DFT results

| Compound | Symmetry | Functional | Result |
|---|---|---|---|
| CsHo2Ag3Te5 | Cmcm | r2SCAN+rVV10 | a-axis hole mass mh,a 0.18 mₑ; hole effective mass along the c axis 0.61 mₑ; hole effective mass along [010] 1.4 mₑ |
| PaRb3Sr2Te6 | C2/m | r2SCAN+rVV10 | mh at 9° to [100] 2.1 mₑ; hole effective mass along [010] 2.8 mₑ; hole effective mass at 9 degrees from the direction perpendicular to the ab plane 9.2 mₑ |
| C24H24N4O4Si | P-1 | r2SCAN+rVV10 | effective hole mass at 16 degrees from the direction perpendicular to the a–c plane 7.5 mₑ; mh at 19° to [100] 14 mₑ; mh* (12° from c) 48 mₑ |
| N4RbTcTh | P21/m | r2SCAN | mh at 4° to [100] 3.4 mₑ; hole effective mass along [010] 4.7 mₑ; hole effective mass at 4 degrees from the direction perpendicular to the ab plane 27 mₑ |
| C7H7N3OS | P-1 | r2SCAN+rVV10 | effective mass of holes at 10° to the b-axis 2.0 mₑ; mh at 6° to [100] 8.8 mₑ |
| Ca3O8P2 | P21/c | r2SCAN | a-axis hole mass mh,a 4.3 mₑ; out-of-plane hole effective mass (⊥ ab) 29 mₑ; hole effective mass along [010] 33 mₑ |
| As4Ca2NpTh | P2/m | r2SCAN+rVV10 | mh* (3° from c) 0.38 mₑ; hole effective mass along [010] 0.62 mₑ; hole effective mass at 3 degrees from the direction perpendicular to the bc plane 2.4 mₑ |
| BaSrH2Cl2 | P4mm | r2SCAN | hole effective mass mh* in the (001) plane 10 mₑ; hole effective mass along the c axis 3.0 mₑ |
| O3SnTi | P21/m | r2SCAN+rVV10 | mh* (3° from c) 0.56 mₑ; hole effective mass at 3 degrees from the direction perpendicular to the bc plane 1.9 mₑ; hole effective mass along [010] 6.6 mₑ |
| ErRb2Se4Tm | P2/m | r2SCAN+rVV10 | a-axis hole mass mh,a 0.49 mₑ; hole effective mass along [010] 0.49 mₑ; out-of-plane hole effective mass (⊥ ab) 3.6 mₑ |
| Y2GeAt2 | R-3m | r2SCAN+rVV10 | hole effective mass mh* in the (001) plane 0.52 mₑ; hole effective mass along the c axis 4.9 mₑ |
| AuCs5O2Po | P4/mmm | r2SCAN+rVV10 | hole effective mass mh* in the (001) plane 1.6 mₑ; hole effective mass along the c axis 10 mₑ |
| Ba2IInO3 | P4/nmm | r2SCAN+rVV10 | hole effective mass mh* in the (001) plane 1.1 mₑ |
| As2Ce2O9 | Cmce | r2SCAN | hole effective mass along [010] 4.2 mₑ; a-axis hole mass mh,a 8.6 mₑ; hole effective mass along the c axis 17 mₑ |
| Y2Br2F | C2/m | r2SCAN+rVV10 | hole effective mass along [010] 1.5 mₑ; a-axis hole mass mh,a 2.8 mₑ; out-of-plane hole effective mass (⊥ ab) 12 mₑ |
| RuOF2 | Immm | r2SCAN+rVV10 | hole effective mass along [010] 0.15 mₑ; hole effective mass along the c axis 16 mₑ; a-axis hole mass mh,a 20 mₑ |